{"compound": "monoclinic sulfur trioxide", "space_group": "P2₁/c, #14", "method": "optB88-vdW", "calculated Eg^dir [eV]": 6.089}
{"compound": "monoclinic Mg₃PBr₃", "space_group": "Pm, #6", "system": "on the lattice of Mg3PCl3", "method": "HSE03", "calculated Eg^dir [eV]": 2.692}
{"compound": "monoclinic SrSb₄", "space_group": "P2₁/c, #14", "method": "r²SCAN", "calculated Eg^dir [eV]": 0.824}
{"compound": "HgZn2SSe2", "space_group": "Cm", "system": "(010) surface, 8.0 Å film", "method": "HSE06", "calculated Eg^dir [eV]": 2.329}
{"compound": "PbGaAlO4", "space_group": "P4/nbm", "method": "B3LYP", "calculated Eg^dir [eV]": 4.054, "Hill-averaged shear modulus GH [GPa]": 26.73, "Young's modulus (Voigt–Reuss–Hill average) [GPa]": 70.82, "C11 [GPa]": 102.9, "C12 [GPa]": 39.84, "C13 [GPa]": 21.73}
{"compound": "orthorhombic HfLiNO", "space_group": "Pmmn, #59", "method": "PBEsol+U", "calculated Eg^dir [eV]": 1.884}
{"compound": "RbCdAsBr3Cl3", "space_group": "P1", "method": "HSE06", "calculated Eg^dir [eV]": 4.104, "Hill-averaged shear modulus GH [GPa]": 5.23, "Young's modulus (Voigt–Reuss–Hill average) [GPa]": 13.91, "Poisson's ratio from the Hill-averaged bulk and shear moduli": 0.330, "polycrystalline longitudinal sound velocity [km/s]": 2.486, "polycrystalline shear wave velocity [km/s]": 1.253}